DFT results

r2SCAN predicts that GeIrF6 (space group P-3, no. 147) has a net moment of 0.33 μB/formula unit.
LDA predicts that Mg14CuFeO16 (magnesium copper iron oxide) (space group P4/mmm, no. 123) has a net moment of 4.39 μB/formula unit.
r²SCAN+rVV10 gives Pd2SnWS4 (space group I-42m) a net moment of 0.00 μB/formula unit.
HSE06 gives Zn2SiO4 (space group Pbca) a net moment of 0.00 μB/formula unit.
r2SCAN gives Nb2MoOs intermetallic (space group Fm-3m, no. 225) a net moment of 0.00 μB/formula unit.
r²SCAN+rVV10 gives K5SnO3 (potassium tin oxide) (space group C2/m, no. 12) a net moment of 0.00 μB/formula unit.
PBEsol predicts that CsBaNb2S6 (space group Cm) has a net moment of 0.00 μB/formula unit.
PBE predicts that GdScSi2 (space group Pmn21) has a net moment of 0.00 μB/formula unit.
r2SCAN predicts that BaPtZn intermetallic (space group Pnma, no. 62) has a net moment of 0.00 μB/formula unit.
r2SCAN gives thallium aluminum molybdate (space group P-3m1, no. 164) a net moment of 0.00 μB/formula unit.
r²SCAN+rVV10 predicts that Li7Zr2O9 (lithium zirconium oxide) (space group Cm, no. 8) has a net moment of 0.00 μB/formula unit.
HSE06 predicts that NaAu3MnTe4 (space group P-43m) (remark: another spin order may be lower) has a net moment of 3.16 μB/formula unit.
r2SCAN predicts that Th2N2ClF (space group R3m) has a net moment of 0.00 μB/formula unit.
r²SCAN+rVV10 gives Cs2KBiBr6 (cesium potassium bismuth bromide) (space group I4/m, no. 87) a net moment of 0.00 μB/formula unit.
r²SCAN+rVV10 gives TaNi2 (space group I4/mmm) a net moment of 0.00 μB/formula unit.
r2SCAN gives C16 Zr2Ni a net moment of 0.00 μB/formula unit.